Computed values

formula; space group; system; theory; result
rhombohedral Bi2 S3 Sb2; R-3m, no. 166; temperature: 300 K; r2SCAN+rVV10; "a-axis κ_ph within one 100 nm crystallite 2.7 W m⁻¹ K⁻¹; lattice thermal conductivity along the b axis within a single 100 nm grain 2.7 W m⁻¹ K⁻¹; lattice thermal conductivity along the c axis within a single 100 nm grain 0.33 W m⁻¹ K⁻¹"
triclinic Al2 S3 Se1 Zn1; P1, no. 1; (001) surface plane, terminated by a half layer of Al, with 2 S beneath, from the bulk band edges; HSE06 hybrid DFT; surface ionisation energy 7.43 eV
monoclinic HfO2; P21/c; Ca on Hf's site next to interstitial Cu; PBE0; "(+/2+) CTL above the VBM 0.69 eV; (0/+) CTL above the VBM 1.46 eV; (−/0) CTL above the VBM 3.42 eV; (3−/−) CTL above the VBM 5.58 eV"
AgGaTeS; I212121; -; DFT (PBEsol); average volume per atom 25.0 A^3/atom